First-principles data

Ba2CoHgO4 [P2/m] by PBEsol → mean distance from the Co site to its 2 nearest neighbours 1.716 Å